| Formula | Space group | Theory | Remark | Result |
|---|---|---|---|---|
| AgHg2AuSiSeS4 | P21 | r2SCAN meta-GGA | - | unit cell volume (20 atoms) 484.4 Å³ |
| ordered Zr0.5Ti0.5H2 | C2/m | MACE-MPA-0 (machine-learned potential) | doubtful | unit cell volume (12 atoms) 100.2 Å³ |
| lutetium gallium oxide LuGaO3 | R-3c | r2SCAN meta-GGA | - | unit cell volume (hexagonal axes, 30 atoms) 321.5 Å³ |
| TiVO4 | Cmmm | DFT (PBEsol) | - | unit cell volume (12 atoms) 121.3 Å³; volume per atom 10.11 Å³ |
| beta-CaGe2 | - | DFT-LDA | - | unit cell volume (hexagonal axes, Z = 6) 400.4 Å³ |
| B1 AgBr | - | GFN1-xTB (tight binding) | - | unit cell volume (Z = 4) 201.1 Å³ |
| Cs2CO3 | P21/c | MACE-MPA-0 (a learned potential that was trained on PBE), at its own relaxed structure and not DFT's | - | unit cell volume (24 atoms) 552.7 Å³ |
| CsAtF6 | R-3 | r2SCAN+rVV10 | - | unit cell volume (hexagonal axes, 24 atoms) 436.3 Å³ |
| ordered BiSbSe1.5Te1.5 | P2/m | r2SCAN+D3(BJ) | - | unit cell volume 308.8 Å³; number of atoms in the cell 10 |
| TiAl2 | Cmcm | DFT (PBEsol) | - | unit cell volume 189.9 Å³; number of atoms in the cell 12 |
| barium strontium oxide Ba2SrO3 | Immm | rigid-ion Morse (force field) | - | unit cell volume (12 atoms) 234.1 Å³; volume per atom 19.51 Å³ |
| intermetallic MgPtBi | F-43m | r2SCAN+rVV10 | - | unit cell volume (12 atoms) 267.0 Å³ |
| intermetallic Li4Mg2HgTl | P-4m2 | r2SCAN meta-GGA | - | unit cell volume 151.3 Å³; number of atoms in the cell 8; volume per atom 18.91 Å³ |
| intermetallic CoAgCu5 | R3m | SevenNet-0 (machine-learned potential) | - | unit cell volume (hexagonal axes) 267.0 Å³; number of formula units Z 3 |
| Ca3Fe2Si3O12 | Ia-3d | r2SCAN+U | - | unit cell volume 1758 Å³; number of formula units Z 8; volume per atom 10.99 Å³ |
| Al | - | vdW-DF-cx | - | unit cell volume (4 atoms) 65.40 Å³ |
| intermetallic ZrIrRhIn | I-4m2 | rSCAN | - | unit cell volume 136.0 Å³; number of atoms in the cell 8 |
| SrCa2Ga2 | P4/mbm | r2SCAN meta-GGA | - | unit cell volume 300.1 Å³; number of atoms in the cell 10 |
| potassium thallium indium chloride K2TlInCl8 | I-4 | DFT-LDA | - | unit cell volume 653.1 Å³; number of atoms in the cell 24 |
| intermetallic Co5Pd | P-6m2 | DFT (PBEsol) | - | unit cell volume 67.19 Å³; number of formula units Z 1 |
| Pb2OS | P4/nmm | r2SCAN+rVV10 | - | unit cell volume (8 atoms) 194.0 Å³; volume per atom 24.25 Å³ |
| Na2CdGe2Se6 | Cc | MS2 | - | unit cell volume 1215 Å³; number of atoms in the cell 44 |
| magnesium zinc cobalt oxide MgZn4CoO6 | P3m1 | DFT (PBE) | not the ground state | unit cell volume 146.9 Å³; number of formula units Z 1 |
| intermetallic Zr2Nb2Fe3 | P6/mmm | r2SCAN meta-GGA | - | unit cell volume 114.2 Å³; number of formula units Z 1 |
| sodium aluminum telluride NaAlTe2 | I-42d | HSE06 hybrid DFT | - | unit cell volume (16 atoms) 544.5 Å³ |
| Ruddlesden-Popper Ba2ZrO4 | I4/mmm | r2SCAN meta-GGA | - | unit cell volume (14 atoms) 237.3 Å³ |
| Ca2Ga3Ge | Pmm2 | r2SCAN+rVV10 | - | unit cell volume 133.9 Å³; number of formula units Z 1 |
| lithium calcium bromide Li2CaBr4 | C2/m | r2SCAN meta-GGA | - | unit cell volume (Z = 2) 402.4 Å³; volume per atom 28.75 Å³ |
| barium zinc silicide BaZnSi | P63/mmc | r2SCAN meta-GGA | - | unit cell volume (Z = 2) 161.3 Å³ |
| calcium vanadium phosphide Ca5VP4 | R-3m | r2SCAN meta-GGA | - | unit cell volume (hexagonal axes, Z = 3) 869.1 Å³ |
| LiAg2Ge | Fm-3m | r2SCAN-L | - | unit cell volume 264.2 Å³; number of formula units Z 4 |
| intermetallic Ca6NiZn3 | Immm | r2SCAN meta-GGA | - | unit cell volume 1099 Å³; number of formula units Z 4 |